Calculations on Ti2SnO6 in P-31m with HSE06 yield a computed Eg^dir of 4.03 eV, a computed band gap with SOC of 3.53 eV, a calculated density of 5.37 g/cc and an energy relative to the most stable decomposition products of 61 meV per atom.
With HSE06, we obtain for ThNbN3 in Cmcm a computed Eg^dir of 1.96 eV, a computed band gap with SOC of 1.97 eV and a computed min. direct gap (incl. SOC) of 1.98 eV.
With HSE06, we obtain for AcBeGeH in P3m1 a computed Eg^dir of 1.61 eV, a computed band gap with SOC of 0.85 eV and a computed min. direct gap (incl. SOC) of 1.47 eV.
Calculations on MgCdS2 in R3m with HSE06+D3 yield a computed Eg^dir of 2.71 eV, a calculated density of 4.03 g/cc and an energy relative to the most stable decomposition products of 115 meV per atom.
With HSE06+D3, we obtain for CuGePS in R3m a computed Eg^dir of 0.90 eV, a computed band gap with SOC of 0.66 eV, a calculated density of 4.55 g/cc and an energy relative to the most stable decomposition products of -14 meV per atom.
With HSE06, we obtain for AgInSnSe4 in I-4 a computed Eg^dir of 1.56 eV, a computed band gap with SOC of 1.44 eV and a computed min. direct gap (incl. SOC) of 1.44 eV. Experiment gives AgInSnSe4 (tetragonal) a band gap of 0.94 eV.
With HSE06, we obtain for wurtzite-stannite Ag2ZnGeS4 a computed Eg^dir of 1.90 eV and a computed band gap with SOC of 1.90 eV. Experiment gives Ag2ZnGeS4 (phase not stated) a band gap of 2.5 eV (powder). Experiment gives Ag2ZnGeS4 (tetragonal, I-42m) a band gap of 2.5 eV.
With r2SCAN+rVV10, we obtain for PbBiBr5 in P21/m a computed Eg^dir of 2.75 eV and a computed band gap with SOC of 1.89 eV.